DFT results

DFT-r2SCAN run on TiMo2 (#139) finished: elastic constant C13 = 120.2 GPa, elastic constant C33 = 337.0 GPa, elastic constant C44 = 69.03 GPa, Drude plasma energy (mean over directions) = 6.151 eV, Drude plasma energy (in the basal plane) = 6.857 eV, Drude plasma energy (along c) = 4.413 eV
DFT-PBEsol run on TiCoAg2 (#99) finished: elastic constant C13 = 126.8 GPa, elastic constant C33 = 143.1 GPa, elastic constant C44 = 63.83 GPa, Drude plasma energy (mean over directions) = 4.016 eV, Drude plasma energy (in the basal plane) = 3.859 eV, Drude plasma energy (along c) = 4.312 eV
PBE+D3(BJ) run on Al2TeSe (#160) finished: elastic constant C13 = 10.77 GPa, elastic constant C33 = 33.60 GPa, elastic constant C44 = 9.31 GPa, Poisson's ratio (Hill average) = 0.247
DFT-PBEsol run on YHg2 (#191) finished: elastic constant C13 = 46.08 GPa, elastic constant C33 = 88.91 GPa, elastic constant C44 = 29.48 GPa, Poisson's ratio (Hill average) = 0.300, longitudinal speed of sound in a polycrystal = 3.247 km/s, transverse speed of sound in a polycrystal = 1.736 km/s
DFT-PBEsol run on HgBe2S3 (P3m1) finished: elastic constant C13 = 49.92 GPa, elastic constant C33 = 190.9 GPa, elastic constant C44 = 35.86 GPa, Poisson's ratio (Hill average) = 0.289, longitudinal speed of sound in a polycrystal = 5.074 km/s, transverse speed of sound in a polycrystal = 2.766 km/s
DFT-PBEsol run on TaHfC2 (#123) finished: elastic constant C13 = 123.5 GPa, elastic constant C33 = 649.1 GPa, elastic constant C44 = 189.9 GPa, Drude plasma energy (mean over directions) = 6.551 eV, Drude plasma energy (in the basal plane) = 6.409 eV, Drude plasma energy (along c) = 6.825 eV
DFT-PBEsol run on YGaN2 (#156), -2% isotropic strain within the (0001) plane finished: elastic constant C13 = 110.2 GPa, elastic constant C33 = 217.4 GPa, elastic constant C44 = 17.43 GPa, energy relative to the unstrained cell = 6.405 meV/atom, mean in-plane stress, positive in tension = -3.426 GPa, Poisson's ratio (Hill average) = 0.389
DFT-r2SCAN run on MoRhAl2 (P4/mmm) finished: elastic constant C13 = 137.1 GPa, elastic constant C33 = 331.7 GPa, elastic constant C44 = 115.5 GPa, Poisson's ratio (Hill average) = 0.278, longitudinal speed of sound in a polycrystal = 6.652 km/s, transverse speed of sound in a polycrystal = 3.689 km/s
DFT-PBEsol run on AlBP2 (P-4m2) finished: elastic constant C13 = 74.20 GPa, elastic constant C33 = 237.7 GPa, elastic constant C44 = 87.96 GPa, Poisson's ratio (Hill average) = 0.234, Vickers hardness (empirical estimate) = 11.31 GPa, longitudinal speed of sound in a polycrystal = 9.036 km/s
DFT-PBEsol run on NbRuAl2 (#119) finished: elastic constant C13 = 158.8 GPa, elastic constant C33 = 217.6 GPa, elastic constant C44 = 61.39 GPa, Drude plasma energy (mean over directions) = 3.944 eV, Drude plasma energy (in the basal plane) = 2.784 eV, Drude plasma energy (along c) = 5.583 eV
DFT-PBEsol run on MoSi2-type TaNi2 finished: elastic constant C13 = 157.7 GPa, elastic constant C33 = 423.1 GPa, elastic constant C44 = 92.21 GPa, Poisson's ratio (Hill average) = 0.345
DFT-PBEsol run on AgCuAl (#156) finished: elastic constant C13 = 79.42 GPa, elastic constant C33 = 218.6 GPa, elastic constant C44 = 36.51 GPa, Drude plasma energy (mean over directions) = 7.625 eV, Drude plasma energy (in the basal plane) = 7.364 eV, Drude plasma energy (along c) = 8.121 eV
DFT-PBEsol run on 1T-PdTe2, under 1 GPa finished: elastic constant C13 = 54.78 GPa, elastic constant C33 = 91.38 GPa, elastic constant C44 = 38.54 GPa, Poisson's ratio (Hill average) = 0.309, longitudinal speed of sound in a polycrystal = 3.764 km/s, transverse speed of sound in a polycrystal = 1.979 km/s
DFT-PBEsol run on CuAu-ordered GaAlN2 finished: elastic constant C13 = 152.2 GPa, elastic constant C33 = 274.2 GPa, elastic constant C44 = 162.6 GPa, Poisson's ratio (Hill average) = 0.259, Vickers hardness (empirical estimate) = 16.85 GPa, longitudinal speed of sound in a polycrystal = 8.509 km/s
DFT-PBEsol run on TiTaC2 (#123) finished: elastic constant C13 = 111.1 GPa, elastic constant C33 = 719.9 GPa, elastic constant C44 = 197.1 GPa, Drude plasma energy (mean over directions) = 6.270 eV, Drude plasma energy (in the basal plane) = 6.270 eV, Drude plasma energy (along c) = 6.270 eV
DFT-PBEsol run on MgZnSe2 (#156) finished: elastic constant C13 = 36.73 GPa, elastic constant C33 = 96.26 GPa, elastic constant C44 = 15.38 GPa, Poisson's ratio (Hill average) = 0.344, longitudinal speed of sound in a polycrystal = 4.359 km/s, transverse speed of sound in a polycrystal = 2.128 km/s
DFT-PBEsol run on BeZnS2 (#115) finished: elastic constant C13 = 67.51 GPa, elastic constant C33 = 133.6 GPa, elastic constant C44 = 60.65 GPa, Poisson's ratio (Hill average) = 0.275, longitudinal speed of sound in a polycrystal = 6.580 km/s, transverse speed of sound in a polycrystal = 3.666 km/s
DFT-PBEsol run on NiCuAl2 (#123) finished: elastic constant C13 = 132.0 GPa, elastic constant C33 = 188.9 GPa, elastic constant C44 = 117.9 GPa, Drude plasma energy (mean over directions) = 6.662 eV, Drude plasma energy (in the basal plane) = 6.887 eV, Drude plasma energy (along c) = 6.187 eV
DFT-PBEsol run on ScGaAl2N4 (#99) finished: elastic constant C13 = 154.0 GPa, elastic constant C33 = 391.0 GPa, elastic constant C44 = 213.2 GPa, Poisson's ratio (Hill average) = 0.202, longitudinal speed of sound in a polycrystal = 9.616 km/s, transverse speed of sound in a polycrystal = 5.876 km/s
DFT-PBEsol run on WHfN2 (#187) finished: elastic constant C13 = 162.2 GPa, elastic constant C33 = 647.2 GPa, elastic constant C44 = 200.1 GPa, Drude plasma energy (along c) = 0.883 eV, resistivity times mean free path, ρλ (mean over directions) = 43.63 10⁻¹⁶ Ω m², resistivity times mean free path, ρλ (along c) = 156.4 10⁻¹⁶ Ω m²
DFT (LDA) run on InScN2 (#115) finished: elastic constant C13 = 132.1 GPa, elastic constant C33 = 175.2 GPa, elastic constant C44 = 61.80 GPa, Poisson's ratio (Hill average) = 0.365, longitudinal speed of sound in a polycrystal = 6.239 km/s, transverse speed of sound in a polycrystal = 2.879 km/s
DFT-PBEsol run on MoCoNiCu (I-4m2) finished: elastic constant C13 = 195.1 GPa, elastic constant C33 = 352.6 GPa, elastic constant C44 = 118.5 GPa, Drude plasma energy (mean over directions) = 4.213 eV, Drude plasma energy (in the basal plane) = 4.956 eV, Drude plasma energy (along c) = 2.030 eV
DFT-PBEsol run on AgSrAs (P42/mmc) finished: elastic constant C13 = 20.08 GPa, elastic constant C33 = 46.40 GPa, elastic constant C44 = 5.32 GPa
DFT-PBEsol run on VZrCSi (#123) finished: elastic constant C13 = 56.41 GPa, elastic constant C33 = 294.2 GPa, elastic constant C44 = 50.49 GPa, Poisson's ratio (Hill average) = 0.279, longitudinal speed of sound in a polycrystal = 7.241 km/s, transverse speed of sound in a polycrystal = 4.011 km/s